{"compound": "Ti5W", "space_group": "#65", "method": "PBEsol", "cell volume [Å³]": 196.9, "number of formula units Z": 2}
{"compound": "C6H2F4", "space_group": "P21/c", "method": "PET-MAD-S 1.6+D3(BJ) (machine-learned potential)", "volume of the conventional unit cell (24 atoms) [Å³]": 264.7}